{"formula": "Cs2Sc2USe6", "sg": "C2/m", "xc": "r2SCAN+rVV10", "d_NN(Sc–Se) [Å]": 2.72, "d_NN(U–Se) [Å]": 2.82, "d_NN(Cs–Se) [Å]": 3.54}
{"formula": "Sr2Au5Ga4", "sg": "Fmmm", "xc": "DFT-r2SCAN", "d_NN(Au–Ga) [Å]": 2.55, "d_NN(Sr–Au) [Å]": 3.44}
{"formula": "SrMnPuO6", "sg": "P-31c", "xc": "r2SCAN+U", "d_NN(Mn–O) [Å]": 1.91, "d_NN(Pu–O) [Å]": 2.06, "d_NN(Sr–O) [Å]": 2.53}
{"formula": "Na2AlUS5", "sg": "Cmc21", "xc": "DFT-r2SCAN", "d_NN(Al–S) [Å]": 2.14, "d_NN(U–S) [Å]": 2.45, "d_NN(Na–S) [Å]": 2.82}
{"formula": "C17H13BrO2Se", "sg": "P-1", "xc": "r2SCAN+rVV10", "d_NN(C–H) [Å]": 1.08, "d_NN(C–O) [Å]": 1.35, "shortest C–C distance [Å]": 1.37, "d_NN(O–Se) [Å]": 1.66, "d_NN(C–Br) [Å]": 1.91}
{"formula": "Ca2Pd6Zn9", "sg": "P6/mmm", "xc": "DFT-r2SCAN", "d_NN(Pd–Zn) [Å]": 2.53, "d_NN(Ca–Pd) [Å]": 3.10}
{"formula": "Sr3Lu2O6", "sg": "I4/mmm", "xc": "DFT-r2SCAN", "d_NN(Lu–O) [Å]": 2.05, "d_NN(Sr–O) [Å]": 2.35}
{"formula": "Au3NbSe4", "sg": "P-43m", "xc": "r2SCAN+rVV10", "d_NN(Nb–Se) [Å]": 2.52, "d_NN(Au–Se) [Å]": 2.57}
{"formula": "Cs2PuBr6", "sg": "Fm-3m", "xc": "r2SCAN+rVV10", "d_NN(Pu–Br) [Å]": 2.75, "d_NN(Cs–Br) [Å]": 3.87}
{"formula": "C15H5NO9Ru3S", "sg": "P-1", "xc": "r2SCAN+rVV10", "d_NN(H–C) [Å]": 1.08, "d_NN(C–O) [Å]": 1.14, "shortest C–C distance [Å]": 1.39, "d_NN(N–C) [Å]": 1.41, "d_NN(Ru–C) [Å]": 1.88, "d_NN(Ru–S) [Å]": 2.38}
{"formula": "La(SeO3)F", "sg": "P-1", "xc": "DFT-r2SCAN", "d_NN(Se–O) [Å]": 1.67, "d_NN(La–F) [Å]": 2.34}
{"formula": "YGa2Sn", "sg": "P4/mmm", "xc": "DFT-r2SCAN", "d_NN(Ga–Sn) [Å]": 3.09, "d_NN(Y–Ga) [Å]": 3.09}